Calculated properties

Ga5P4As [No. 119]
functional: PBEsol
cell volume (20 atoms): 411.8 Å³

CoNiGeSi [No. 4]
functional: PBEsol
cell volume: 92.43 Å³
number of atoms in the cell: 8

AlNiO3 [No. 161]
functional: r2SCAN
cell volume (hexagonal axes): 262.0 Å³
number of atoms in the cell: 30

Ti3N [No. 65]
functional: HSEsol
cell volume: 105.8 Å³
number of formula units Z: 2
volume per atom: 13.23 Å³

Ta6FeAl [No. 200]
functional: r2SCAN
cell volume: 135.0 Å³
number of atoms in the cell: 8

Pd4InGaAl4 [No. 12]
functional: HISS
cell volume (20 atoms): 332.4 Å³

HfTi3O8 [C222]
functional: MACE-MPA-0 (machine-learned potential)
cell volume: 297.5 Å³
number of formula units Z: 2
volume per atom: 12.40 Å³

ZrAu4 [I4/m]
functional: PBE
cell volume (Z = 2): 184.1 Å³